Simulation summary

Compound, Space group, System, Theory, Remark, Result
Zn4P6Se18, "C2/m, No. 12", -, r2SCAN+rVV10, -, principal component of the electric field gradient at the zinc site 2.81 ×10²¹ V/m²; asymmetry parameter of the electric field gradient at Zn 0.45; magnitude of C_Q(Zn) 8.30 MHz; highest Zn NQR frequency 2.40 MHz
Zr3B2N2, "P-6m2, No. 187", spin-orbit: if heavy, "phonons alone in r2SCAN, at 300 K", -, "intrinsic (phonon-limited) resistivity ρ_e-ph at T = 300 K (r²SCAN plus SOC correction, if any) 27.84 μΩ-cm; r2SCAN electron mean free path at 300 K, including any spin-orbit correction 8.8 nm"
RaSb2O6, "P-31m, No. 162", -, MGGAC, doubtful, hole effective mass m_h* harmonically averaged over directions 1.958 m_0
Au2Pd3Ba, "P6/mmm, No. 191", -, DFT-r2SCAN, -, average Bader charge of Ba 1.38 e; average Bader charge of Pd -0.20 e; average Bader charge of Au -0.39 e
GaInS2, "I4/mcm, No. 140", -, DFT-HSE06, -, cell volume per atom 23.6 Å^3/atom
CeBaRb2S4, "Imma, No. 74", -, DFT-r2SCAN, -, non-SOC r2SCAN band gap 1.07 eV
Ag6Mg5Ge, "Immm, No. 71", -, DFT-r2SCAN, -, d_NN(Ag–Ge) 2.84 Å; d_NN(Mg–Ag) 2.84 Å
CrAlLa2O6, "C2/m, No. 12", 600 K, r2SCAN+U, -, phonon frequency below which 50% of the heat is carried 93 1/cm; phonon frequency below which 90% of the heat is carried 413 1/cm
Mn2Mg3O8, "Cmce, No. 64", -, r2SCAN+U, -, mean on-site interatomic force constant (IFC) for Mg 160 N/m; mean on-site interatomic force constant (IFC) for Mn 653 N/m; mean on-site interatomic force constant (IFC) for O 239 N/m
MgHfN2, I41/amd, -, DFT-HSE06, -, calculated VBM–CBM gap 1.79 eV
CeSe2Cl2, "C2/m, No. 12", -, r2SCAN+rVV10, -, principal component of the electric field gradient at the chlorine site 3.49 ×10²¹ V/m²; asymmetry parameter of the electric field gradient at Cl 1; magnitude of C_Q(Cl) 6.89 MHz; highest Cl NQR frequency 3.98 MHz
VO2F, "Cc, No. 9", -, DFT-r2SCAN, signs depend on the cell's orientation, d11 39.3 pC/N; d12 -15.3 pC/N; d13 -11.4 pC/N; d15 59.5 pC/N; d24 14.0 pC/N; d26 4.8 pC/N
CoPd2Zn, P4mm, -, r2SCAN+SOC, -, magnetic moment per atom 0.47 μB/atom
Zn2Au6Cr, "P-1, No. 2", -, DFT-r2SCAN, -, Cr-projected spin moment magnitude from a calculation with spin-orbit coupling 3.69 μB
CuKSe, "P63/mmc, No. 194", -, DFT-r2SCAN, without LO-TO splitting, maximum zone-center phonon frequency (no LO-TO splitting) 189 1/cm
Sn2Mg5Sr, "Immm, No. 71", -, DFT-r2SCAN, -, interband ε_2 at 0.5 eV 16; interband ε_2 at 0.75 eV 22; interband ε_2 at 1 eV 25; interband ε_2 at 1.25 eV 22; interband ε_2 at 1.5 eV 23; interband ε_2 at 2 eV 29